tetragonal In$_{2}$Ti$_{6}$N (P4/mmm); r2SCAN meta-GGA; cell volume per atom: 16.4 Å^3/atom
orthorhombic Au$_{3}$Pt$_{2}$Ca$_{8}$ (Cmmm); r2SCAN meta-GGA; shear modulus: 15.8 GPa; Young modulus: 42.3 GPa; Poisson ratio: 0.34; crystal density: 6.11 g/cc; bulk modulus B: 44.8 GPa; A^U: 1.6
cubic V$_{2}$Cr$_{2}$OF$_{6}$ (Fd$\bar{3}$m); r2SCAN+U (remark: has imaginary modes; without LO-TO splitting); ω$_{max}$(Γ): 539 cm^-1
GaAl2N3 (Cm), N vacancy, site 2a at 0.85 0 0.82; DD-RSH-CAM (remark: further charges may be stable); (+1/+3) level relative to the valence band maximum: 1.15 eV; (+1/+3) level's depth below the conduction band minimum: 4.27 eV; (0/+1) level relative to the valence band maximum: 4.23 eV; donor ionization energy (0/+1): 1.18 eV; acceptor ionization energy (-1/0): 4.53 eV; (-1/0) level's depth below the conduction band minimum: 0.88 eV
cubic BN (F$\bar{4}$3m), nearest-neighbor v$_\text{N}$–S$_\text{N}$ pair; r2SCAN meta-GGA (remark: S_N–v_N(0) can rearrange into a lower defect; S_N–v_N can rearrange into a lower defect; v_N can rearrange into a lower defect); E$_{bind}$ (S$_\text{N}^{+1}$ + v$_\text{N}^{-1}$ ⇌ (S$_\text{N}$–v$_\text{N}$)$^{0}$, positive if bound): 2.25 eV
monoclinic WVCa$_{2}$O$_{6}$ (C2/m); r2SCAN+U; electron band mass: 1.20 m_e
orthorhombic Bi$_{3}$SnSr$_{3}$ (Pnma); r2SCAN+rVV10; shortest Sn–Bi distance: 2.97 Å; shortest Sr–Bi distance: 3.39 Å
hexagonal Ca$_{3}$BSbO$_{3}$ (P6$_{3}$/mmc), Cl$_\text{O}$, 1 out of 18; r2SCAN meta-GGA; largest local magnetic moment (spin contribution): 0.030 Bohr magnetons
hexagonal MoHfN$_{2}$ (P$\bar{6}$); PET-OMAD-S (machine-learned potential) (remark: without LO-TO splitting); ω$_{max}$(Γ): 696 cm^-1
ZnCrO4 (P21/c); r2SCAN meta-GGA; elastic constant C$_{44}$: 27.1 GPa; elastic constant C$_{55}$: 27.6 GPa; elastic constant C$_{66}$: 33.7 GPa; elastic constant C$_{15}$: -15.1 GPa; elastic constant C$_{25}$: -11.4 GPa; elastic constant C$_{35}$: -29.1 GPa
rhombohedral PdMg$_{3}$Ca$_{2}$ (R$\bar{3}$m); r2SCAN meta-GGA; ρλ along the worst axis: 14.6 ×10⁻¹⁶ Ω m²
AlAsO4 (I-4), electrons; r2SCAN + SOC; S at carrier concentration 1e+18 cm⁻³ and T = 900 K: -562 uV/K; S at carrier concentration 1e+19 cm⁻³ and T = 900 K: -365 uV/K; S at carrier concentration 1e+20 cm⁻³ and T = 900 K: -179 uV/K
(101)-oriented orthorhombic FeNaK$_{2}$O$_{3}$ surface (Cmme), KFe termination above 2 O, from the bulk band edges; HSE06 hybrid DFT; surface electron affinity (EA): 0.22 eV
orthorhombic Ru$_{2}$Y$_{3}$Ge$_{3}$ (Cmcm); r2SCAN meta-GGA; D(E$_{F}$): 0.38 per eV per atom
tetragonal Sc$_{2}$Cu$_{2}$Sr$_{3}$O$_{5}$S$_{2}$ (I4/mmm); r2SCAN meta-GGA; n(Cu 3d) per atom summed over filled states: 9.8; band center ε_3d − E$_{VBM}$ of occupied Cu states: -1.88 eV; n(Sc 3d) per atom summed over filled states: 1.3; band center ε_3d − E$_{VBM}$ of occupied Sc states: -3.91 eV; n(O 2p) per atom summed over filled states: 5.1; band center ε_2p − E$_{VBM}$ of occupied O states: -3.34 eV
rhombohedral ScHCl (R$\bar{3}$m), holes in the valence band; r2SCAN + SOC (remark: The undoped crystal's own electrons and holes change the coefficient by 10 μV/K or more up to 10²⁰ per cm³ at 300 K, up to 10²¹ at 600 K and up to 10²¹ at 900 K, and the second set's often at heavier doping and lower temperature too. Those values, of which some even have their sign reversed, hang on the overlap, and on giving electrons and holes the same relaxation time. r2SCAN can close a real gap. HSE06 gives these bands no gap); S at carrier concentration 1e+18 cm⁻³ and T = 900 K: -40 uV/K; S at carrier concentration 1e+19 cm⁻³ and T = 900 K: -40 uV/K; S at carrier concentration 1e+20 cm⁻³ and T = 900 K: -37 uV/K; S at carrier concentration 1e+21 cm⁻³ and T = 900 K: 2 uV/K
Hf3BN (R3m); r2SCAN+D3(BJ)-ATM; computed energy gap: 0.00 eV
orthorhombic ThAgTlSe$_{3}$ (Cmcm); r2SCAN+rVV10; absolute value of the nuclear quadrupole coupling constant of thorium: 1018 MHz; highest pure quadrupole resonance frequency of thorium: 275 MHz
B3 MgSe, Cu$_\text{Mg}$, at the chemical potential limit most favorable to the defect; r2SCAN+rVV10 with HSE06 band edges; defect formation energy ΔH$_{D}$,q (q = +3, E$_{F}$ = E$_{V}$): 1.47 eV; defect formation energy ΔH$_{D}$,q (q = +1, E$_{F}$ = E$_{V}$): 0.48 eV; defect formation energy ΔH$_{D}$,q (q = 0, E$_{F}$ = E$_{V}$): 0.96 eV; defect formation energy ΔH$_{D}$,q (q = -1, E$_{F}$ = E$_{V}$): 2.60 eV
hexagonal RuZr$_{6}$Sb$_{2}$ (P$\bar{6}$2m); r2SCAN meta-GGA; Re ε$_{r}$ at 633 nm wavelength: 0.95; imaginary part of the dielectric constant at a wavelength of 633 nm: 21
CoCu3Sn6 (P21/c), (001) surface, 18.2 Å film; DFT-LDA; DOS near E$_{F}$ (about ±0.2 eV): 0.477 states/eV per atom
cubic RhBiSe (P2$_{1}$3); r2SCAN+rVV10; magnetic moment per atom: 0.00 μB/atom
(112)-oriented orthorhombic CoMoB$_{2}$ surface (Pnma); r2SCAN meta-GGA; work function Φ: 5.08 eV
rhombohedral AlCoO$_{3}$ (R$\bar{3}$), absolute temperature 600 K; r2SCAN+U; wavenumber below which modes carry 50% of the heat in a polycrystal with 100 nm grains: 182 cm^-1; wavenumber below which modes carry 90% of the heat in a polycrystal with 100 nm grains: 386 cm^-1
tetragonal FeLiF$_{6}$ (P4$_{2}$nm); r2SCAN+U; EFG V$_{zz}$ (Li): 0.037 ×10²¹ V/m²; Li quadrupolar asymmetry parameter η$_{Q}$: 0.80; absolute value of the nuclear quadrupole coupling constant of lithium: 0.035 MHz; highest pure quadrupole resonance frequency of lithium: 0.019 MHz; EFG V$_{zz}$ (Fe): 0.43 ×10²¹ V/m²; Fe quadrupolar asymmetry parameter η$_{Q}$: 0.27
tetragonal Ru$_{2}$MnSc (P4/mmm); r2SCAN meta-GGA; ρλ along the worst axis: 8.61 ×10⁻¹⁶ Ω m²; current spin polarization: -5 %
hexagonal V$_{2}$Rb$_{3}$Cl$_{9}$ (P6$_{3}$/mmc); r2SCAN+U+rVV10; electron effective mass for density of states calculations: 1.2 m_e; effective density of states for electrons at T = 300 K: 3.5e+19 per cm³; energy of the next same-spin conduction band above the lowest conduction band: 0.00 eV; separation between the spin-up and spin-down conduction band minima: 1.08 eV; hole mass: 4.1 m_e; hole DOS effective mass: 4.1 m_e
tetragonal Ni$_{4}$MgP$_{3}$ (P4/mmm); r2SCAN meta-GGA; D(E$_{F}$): 0.53 per eV per atom
rocksalt CaTe (Fm$\bar{3}$m), structure from r2SCAN with the rVV10 vdW correction; CAM-B3LYP; computed lowest direct bandgap: 6.34 eV
orthorhombic Mo$_{2}$TiWTe$_{8}$ (Pmm2), pressurized to 1.5 GPa; r2SCAN+rVV10; cell volume per atom: 25.0 Å^3/atom
rhombohedral Sn$_{2}$NiBa (R$\bar{3}$m); HSE06 hybrid DFT; cell volume per atom: 27.1 Å^3/atom
Pd3Ag2Ga8 (P2/m); r2SCAN meta-GGA; EFG V$_{zz}$ (Ag): 3.59 ×10²¹ V/m²; Ag quadrupolar asymmetry parameter η$_{Q}$: 0.03